First-principles data

1. VCr2Si (P42/mmc, no. 131): DFT (r2SCAN) maximum spin moment within an atomic sphere 0.53 μB
2. Ag2CuAsS4 (I-4, no. 82), holes: HSE06 with spin–orbit coupling Seebeck coefficient (1e+18 cm⁻³ doping, 600 K) 712 μV/K, Seebeck coefficient (1e+19 cm⁻³ doping, 600 K) 514 μV/K, Seebeck coefficient (1e+20 cm⁻³ doping, 600 K) 319 μV/K, Seebeck coefficient (1e+21 cm⁻³ doping, 600 K) 144 μV/K
3. V3GeN (Cmcm), dilute Mo solute: DFT (r2SCAN) (remark: it replaces V) E_sol at the solubility limit 0.58 eV, volume difference relative to the pure host 2.6 Å³ per solute atom
4. AgScSe2 (P-3m1, no. 164), mobile electrons: HSE06 with spin–orbit coupling Seebeck coefficient (1e+18 cm⁻³ doping, 900 K) -718 μV/K, Seebeck coefficient (1e+19 cm⁻³ doping, 900 K) -521 μV/K, Seebeck coefficient (1e+20 cm⁻³ doping, 900 K) -326 μV/K, Seebeck coefficient (1e+21 cm⁻³ doping, 900 K) -151 μV/K